DFT results

Compound; Symmetry; Functional; Remark; Result
C2N2Se; Cmce; r2SCAN+rVV10; -; unit cell volume (Z = 8) 806.8 Å³
PdTiV2; P42/mmc; r²SCAN; -; cell volume (Z = 2) 116.6 Å³
AgCo; P-6m2; GGA-PBEsol; -; "volume of the unit cell 27.56 Å³; number of formula units Z 1"
K3TaTe4; P-421c; GGA-PBE; -; volume of the conventional unit cell (16 atoms) 655.7 Å³
Al5Ir; R-3c; RPBE; -; "conventional cell volume (hexagonal axes) 552.1 Å³; number of formula units Z 6"
ordered ReS0.5Se0.5Te; P3m1; HSE06+D3(BJ); -; unit cell volume (6 atoms) 122.7 Å³
B6Mo2Nb; P6/mmm; r²SCAN; -; unit cell volume (9 atoms) 80.01 Å³
TiNi; P31m; r²SCAN; -; "unit cell volume 239.8 Å³; number of formula units Z 9; volume per atom 13.32 Å³"
monoclinic silver(I) carbonate; -; PBE+D3; -; cell volume V (Z = 2) 152.3 Å³
BrGeI; P3m1; HSE06+D3; -; "cell volume 93.21 Å³; number of formula units Z 1; volume per atom 31.07 Å³"
AlCa2O5Sc; Ima2; GGA-PBE; -; "unit cell volume 466.9 Å³; number of atoms in the cell 36"
L12 MnNi3; Pm-3m; HISS; -; "cell volume (4 atoms) 46.41 Å³; volume per atom 11.60 Å³"
Br6Na2Ru; R-3; optPBE-vdW; -; "conventional cell volume (hexagonal axes) 776.2 Å³; number of formula units Z 3"
AsMgPSn; Cc; SevenNet-0 (machine-learned potential); -; "volume of the conventional unit cell (16 atoms) 430.0 Å³; volume per atom 26.87 Å³"
2H-tungsten disulphide; -; vdW-DF3-opt2; -; conventional cell volume (6 atoms) 107.2 Å³
SrAsH; P21/m; HSE; -; "volume of the conventional unit cell (6 atoms) 134.4 Å³; volume per atom 22.40 Å³"
Cd2ZnS3; Imm2; r²SCAN; -; "unit cell volume (Z = 2) 279.4 Å³; volume per atom 23.28 Å³"
CoGe3Pd3Si; Pm; MACE-MPA-0 (machine-learned potential); -; "unit cell volume 121.3 Å³; number of atoms in the cell 8; volume per atom 15.16 Å³"
scandium sesquichloride; C2/m; r²SCAN; -; "unit-cell volume 466.4 Å³; number of atoms in the cell 20; volume per atom 23.32 Å³"
Y2Se3; C2/c; PET-OMat-S (machine-learned potential); -; "volume of the unit cell 582.0 Å³; number of formula units Z 4"
antimony(III) oxychloride; C2/m; r2SCAN+D4; -; "unit-cell volume 263.4 Å³; number of atoms in the cell 12; volume per atom 21.95 Å³"
Zn4Sb3PI4; Cm; LDA; -; "unit-cell volume 720.2 Å³; number of atoms in the cell 24; volume per atom 30.01 Å³"
B1 chromium mononitride; -; GGA-PBE; not the ground state; "volume of the unit cell 71.30 Å³; number of atoms in the cell 8; volume per atom 8.913 Å³"
hexagonal InNi2; -; GGA-PBE; -; "unit cell volume 84.90 Å³; number of formula units Z 2; volume per atom 14.15 Å³"
wurtzite cadmium(II) sulfide; -; Stillinger-Weber (force field); -; "unit cell volume 99.33 Å³; number of atoms in the cell 4; volume per atom 24.83 Å³"
CdSnZnZr; Pmmm; SOGGA; -; "unit cell volume 76.40 Å³; number of formula units Z 1"
MnVP2; P-3m1; SevenNet-0 (machine-learned potential); doubtful: it relaxed to a cell whose proportions differ from the given one's by over 8%; "unit cell volume 49.69 Å³; number of formula units Z 1"
CaSnBi2O8; Cmmm; SevenNet-l3i5+D3(BJ) (machine-learned potential); -; unit cell volume (24 atoms) 334.1 Å³
Ba2CuF14Ti2; C2/c; r2SCAN+U; -; "unit-cell volume 1104 Å³; number of atoms in the cell 76"
AlAs4Ga4N; R3m; LDA; -; unit cell volume (hexagonal axes, Z = 3) 596.1 Å³
ordered In0.5Al0.25Ga0.25Te; Cm; PET-OMAD-S (machine-learned potential); -; cell volume (16 atoms) 467.3 Å³
Ag71Al8Ni; Pm; r²SCAN; -; "cell volume 1355 Å³; number of atoms in the cell 80; volume per atom 16.94 Å³"